Calculated properties

r2SCAN+rVV10 predicts that CaNi₃ (P6₃/mmc) has a volumetric mass density of 5.52 g/cm^3, an E_coh of 4.24 eV/atom and a Fermi-level density of states of 0.94 per eV per atom.

DFT-r2SCAN predicts that MoFe₂B₄ (Immm) has a maximum on-site magnetic moment of 1.92 μB, a magnetic polarization J of 0.00 T, an abs(P(EF)) of 0.0 % and a magnetic energy difference ΔE = E_other − EFM (lowest-energy other order) of -86 meV per magnetic atom.

DFT-PBE gives beta-NiAl a DOS near EF (about ±0.4 eV) of 0.422 states/eV per atom.

DFT-PBEsol gives CsAu₂ (P6/mmm) (remark: doubtful) a Fermi velocity averaged over the Fermi surface of 9.303 10⁵ m/s.

r2SCAN, averaged at 300 K predicts that SrGeN₂ (I4̄2d) has an average effective mass of holes of 1.44 mₑ.

RPBE against the same mixture gives Na₂CaSiO₄ (P2₁3) (compare: mixture) a RPBE formation energy with respect to the mixture of competing phases of 66 meV/atom.

r2SCAN+rVV10 gives Co(SCN)₂ (P1̄) a volumetric mass density of 2.74 g/cm^3, an E_hull (compound itself excluded from the hull) of 356 meV/atom and an E_coh of 5.04 eV/atom. Measurements on Co(SCN)2 (C2/m) find a density of 1.955 g/cm³.

DFT-HSE06 gives LiMgGaTeO6 (R3) a calculated energy gap of 4.19 eV.

PET-OMAD-S (machine-learned potential) predicts that Ga₂BAs₂Sb (I4̄m2) has a C44 of 47.91 GPa, a ν_VRH of 0.278, a Vickers hardness (empirical model) of 5.850 GPa, a longitudinal wave velocity of the polycrystalline aggregate of 4.761 km/s, a vt (polycrystal) of 2.640 km/s and a Debye temperature from elastic constants of 317.3 K.

DFT-r2SCAN predicts that 2H-NaTaS₂ has a total magnetic moment per atom of 0.00 μB/atom.

DFT (LDA) predicts that Ru₂GeHf (P4/mmm) (remark: doubtful) has a DOS near EF (about ±0.2 eV) of 0.313 states/eV per atom.

DFT-r2SCAN gives MgPdAl (Pnma) an E_f of -0.64 eV/atom.